Co2Cu3Pd3 (space group Pmmm), 1 + 1 superlattice by MACE-MPA-0 (machine-learned potential) => energy of formation 0.05 eV/atom